Simulation summary

* Hg2SrNa (#225): DFT-r2SCAN magnetic moment per formula unit 0.00 μB
* Nb2Tl3Se4 (#166): r2SCAN+rVV10 total spin moment 0.00 μB/formula unit
* Mn2TlOF5 (#23): r2SCAN+U net moment 0.00 μB/formula unit
* GaSb (gallium antimonide): DFT-r2SCAN total magnetic moment per formula unit 0.00 μB
* ThLu3 (#194): DFT-r2SCAN total magnetic moment per formula unit 0.91 μB
* NpLiBr5 (#15): r2SCAN+rVV10 total spin moment 0.00 μB per formula unit
* BiNbO4 (bismuth niobate) (#9): DFT-PBE net moment per formula unit 0.00 μB
* Sc2Fe3Si3 (P21/m): DFT-r2SCAN (remark: the magnetic order is undecided) magnetic moment per formula unit 5.59 μB